Calculated properties

r2SCAN+U run on CeNdAl₂O₆ (R32) finished: volume of the unit cell (hexagonal axes) = 320.4 Å³, number of atoms in the cell = 30
r2SCAN+rVV10 run on Cd₁₄GeTe₁₆ (P4̄2m) finished: volume of the conventional unit cell = 1070 Å³, number of formula units Z = 1
rev-vdW-DF2 run on boron nitride (BN) (P6̄m2) finished: conventional cell volume = 35.63 Å³, number of formula units Z = 2
r2SCAN+D3(BJ) run on hexaiododisilane (SiI₃) (R3̄) (remark: doubtful: two programs disagree under rev-vdW-DF2) finished: unit cell volume (hexagonal axes) = 1002 Å³, number of atoms in the cell = 24
optB88-vdW run on SnGe₃ (R3m) finished: volume of the conventional unit cell (hexagonal axes) = 332.2 Å³, number of formula units Z = 3
AM05 run on α-arsenic telluride (C2/m) finished: unit cell volume = 567.6 Å³, number of formula units Z = 4
PET-MAD-S 1.6 (machine-learned potential) run on Y3PS2 (C2/m) finished: conventional cell volume = 522.6 Å³, number of atoms in the cell = 24
r2SCAN+rVV10 run on KSbCl₂F₂ (C2/c) finished: unit cell volume = 619.2 Å³, number of formula units Z = 4
DFT (PBEsol) run on EuLiTeF (P4/nmm) finished: unit cell volume = 165.6 Å³, number of formula units Z = 2
OFR2 run on gamma-silicon nitride finished: volume of the conventional unit cell = 467.6 Å³, number of formula units Z = 8
B3LYP run on CaGe3Se4 (R3m) finished: cell volume (hexagonal axes, Z = 3) = 642.2 Å³
BEEF-vdW run on YScZr (P3m1) finished: unit cell volume = 78.75 Å³, number of formula units Z = 1
BEEF-vdW run on W₅Al (C2/m) finished: cell volume V (Z = 2) = 191.9 Å³
r2SCAN meta-GGA run on Pd₆Pt₂Cu (C2/m) finished: cell volume (18 atoms) = 266.6 Å³, volume per atom = 14.81 Å³
r2SCAN+rVV10 run on YMnTe₃ (P4/nmm) finished: unit-cell volume (Z = 16) = 2309 Å³, volume per atom = 28.86 Å³
r2SCAN meta-GGA run on Sr2ZnHg3Al4 (Amm2) finished: unit cell volume (20 atoms) = 453.4 Å³